DFT-r2SCAN run on ordered Hf0.5Zr2.5Zn2 in P4/mmm finished: calculated band-gap energy = 0.00 eV
DFT-r2SCAN run on FePt6Au in P4/mmm finished: mean ε2 over 800–2500 nm (interband only, no Drude term) = 62
DFT-r2SCAN run on Ba3P4 in Fdd2, Ba 3d core level, reference: barium, in space group 229 finished: binding energy relative to the valence band maximum = 779.74 eV, core-level binding energy shift = -0.76 eV, initial-state BE shift = -1.63 eV, screening correction to the initial-state core-level shift = 0.87 eV
DFT-HSE06 run on NbRu2Al in Fm-3m finished: lowest zone-center optical phonon frequency (negative if imaginary) = 210.4 cm⁻¹